1. NbSi [P213]: DFT-r2SCAN real part of the dielectric function at 633 nm 3.8, absorptive part ε2 of the complex permittivity for 633 nm light 23
2. La3In5O12 [Pm]: r2SCANh magnetic moment 0.00 Bohr magnetons per atom